First-principles data

Q: What does PBE+D3 give for O'3-NaNiO2?
A: The elastic stiffness c33 is 195 GPa, the elastic stiffness c44 is 67.6 GPa and the elastic stiffness c66 is 79.5 GPa.

Task: estimate the r²SCAN result for Lu2FeB6 [Pbam, no. 55].
Answer: mean net atomic charge of Lu from Bader analysis 1.69 e, mean net atomic charge of Fe from Bader analysis 0.36 e and mean net atomic charge of B from Bader analysis -0.62 e

Q: What does r²SCAN give for a neutral Ta vacancy in D03 Ta3W [Fm-3m] (site 4a at 0 0 0, Ta-rich)?
A: The unrelaxed defect formation energy is 3.33 eV and the Δμ_tot is 0.0 μB.

Q: What does r2SCAN+rVV10 give for amorphous titanium niobium silicon aluminum oxide (Nb/(Ti+Nb+Si+Al) = 0.29, Si/(Ti+Nb+Si+Al) = 0.17, Al/(Ti+Nb+Si+Al) = 0.16) (remark: a learned potential made the glass; this method failed its lab check; its conductivities tend to be low)?
A: The κAF at 100 K is 0.454 W m⁻¹ K⁻¹, the κAF at 150 K is 0.644 W m⁻¹ K⁻¹, the κAF at 200 K is 0.780 W m⁻¹ K⁻¹, the κAF at 250 K is 0.879 W m⁻¹ K⁻¹, the κAF at 400 K is 1.05 W m⁻¹ K⁻¹ and the κAF at 500 K is 1.11 W m⁻¹ K⁻¹.